[r2SCAN meta-GGA] TiCuZn2 (No. 216): energy above the convex hull = 52 meV atom⁻¹, E_coh = 3.06 eV atom⁻¹, DOS at EF = 0.44 per eV per atom, Sommerfeld constant without mass enhancement = 4.12 mJ/(mol K²), D_calc = 7.37 g/cm^3
[r2SCAN meta-GGA] CePdGa (No. 62): energy above the convex hull = 0.0 meV atom⁻¹, E_coh = 4.50 eV atom⁻¹, DOS at EF = 0.66 per eV per atom, Sommerfeld constant without mass enhancement = 4.65 mJ/(mol K²), D_calc = 8.36 g/cm^3
[r²SCAN+U] Ba3BiFe2O9 (P-3m1): energy above the convex hull = 28 meV atom⁻¹, DOS at EF = 0.07 per eV per atom, Sommerfeld constant without mass enhancement = 2.6 mJ/(mol K²), D_calc = 7.17 g/cm^3, formation energy per atom including spin-orbit coupling = -2.129 eV atom⁻¹
[r2SCAN meta-GGA] Y3IrSe2 (No. 70): energy above the convex hull = 20 meV atom⁻¹, E_coh = 5.76 eV atom⁻¹, DOS at EF = 0.64 per eV per atom, Sommerfeld constant without mass enhancement = 9.00 mJ/(mol K²), D_calc = 6.98 g/cm^3, formation energy per atom including spin-orbit coupling = -1.659 eV atom⁻¹
[r²SCAN+rVV10] ordered Mg0.25Cd0.75Te (No. 121): heat capacity Cv at 50 K = 24.6 J/(mol K), heat capacity Cv at 100 K = 38.6 J/(mol K), heat capacity Cv at 200 K = 46.4 J/(mol K), heat capacity Cv at 298 K = 48.2 J/(mol K), heat capacity Cv at 600 K = 49.4 J/(mol K), heat capacity Cv at 1000 K = 49.8 J/(mol K)
[r2SCAN meta-GGA] V3W13 (No. 38): energy above the convex hull = 8 meV atom⁻¹, E_coh = 7.42 eV atom⁻¹, DOS at EF = 0.36 per eV per atom, Sommerfeld constant without mass enhancement = 13.8 mJ/(mol K²), D_calc = 17.13 g/cm^3, formation energy per atom including spin-orbit coupling = -0.061 eV atom⁻¹
[r2SCAN meta-GGA] orthorhombic Li3AlF6: heat capacity Cv at 50 K = 19 J/(mol K), heat capacity Cv at 100 K = 69 J/(mol K), heat capacity Cv at 200 K = 153 J/(mol K), heat capacity Cv at 298 K = 194 J/(mol K), heat capacity Cv at 600 K = 233 J/(mol K), heat capacity Cv at 1000 K = 243 J/(mol K) [lab value: heat capacity 48.4 cal/(mol K) (298 K)]
[PBEsol+DMFT] MnFe3C4 (Pmm2): Sommerfeld coefficient γ = 15.592 mJ/(mol K²)